LaEu3Al8 [R3m, #160] was studied in r2SCAN, where its unit cell volume (hexagonal axes) equals 785.5 Å³, its number of formula units Z equals 3 and its volume per atom equals 21.82 Å³.

Li2LaTe2 [I4/mmm] was studied in PBE, where its unit cell volume equals 248.7 Å³ and its number of atoms in the cell equals 10.

Within r2SCAN, Ba2AgH4 [I4/mmm, #139] is found to have a unit cell volume of 255.4 Å³ and a number of formula units Z of 2.

Within MACE-MPA-0+D3(BJ) (machine-learned potential), BiSbSe3 [R3m] is found to have a cell volume (hexagonal axes) of 409.3 Å³ and a number of atoms in the cell of 15.